First-principles data

BiNpO8Sc2 [Cmmm, no. 65] was studied in DFT (r2SCAN), where its largest spin magnetic moment in an atom-centered sphere equals 1.08 μB.

Within DFT (r2SCAN), Fe3GeTa2 [P63/mmc, no. 194] is found to have a largest spin magnetic moment in an atom-centered sphere of 2.28 μB and an energy change from the most favourable altermagnetic order to the most favourable competing order of -239 meV per magnetic atom.

AgCl6LiRu [P-31c, no. 163] was studied in DFT (r2SCAN), where its largest spin magnetic moment in an atom-centered sphere equals 1.27 μB.

Within r2SCAN+U, CrGaMgO4 [P4122, no. 91] is found to have a largest spin magnetic moment in an atom-centered sphere of 2.42 μB and an energy change from the most favourable altermagnetic order to the most favourable competing order of -1.3 meV per magnetic atom.

Within r2SCAN+U, MnO12Sr4Ti3 [Im-3m, no. 229] is found to have a largest spin magnetic moment in an atom-centered sphere of 2.58 μB.

CuMnP2S6 [C2, no. 5] was studied in r2SCAN+rVV10, where its largest spin magnetic moment in an atom-centered sphere equals 4.17 μB.

Within DFT (r2SCAN), CoCrIr3 [P-1, no. 2] is found to have a largest spin magnetic moment in an atom-centered sphere of 2.26 μB.

Ag3CsGd2Se5 [Cmcm, no. 63] was studied in r2SCAN+rVV10, where its largest spin magnetic moment in an atom-centered sphere equals 6.98 μB and its energy change from the most favourable altermagnetic order to the most favourable competing order equals -2.0 meV per magnetic atom.

In the lab, CrPt3 (Pm-3m) shows an ordered moment of 2.22 μB (for Cr, 300 K, ordered alloy). Within DFT (r2SCAN), Cu3Au-type CrPt3 is found to have a largest spin magnetic moment in an atom-centered sphere of 3.14 μB.

Within r2SCAN+rVV10, Bi2Cs2EuSr [P-4m2, no. 115] is found to have a largest spin magnetic moment in an atom-centered sphere of 6.97 μB.

Al5AuCo4 [P4/mmm, no. 123] was studied in DFT (r2SCAN), where its largest spin magnetic moment in an atom-centered sphere equals 0.75 μB.

Within DFT (r2SCAN), AgCa2S5U [Cmc21, no. 36] is found to have a largest spin magnetic moment in an atom-centered sphere of 1.19 μB and an energy change from the most favourable altermagnetic order to the most favourable competing order of -2.7 meV per magnetic atom.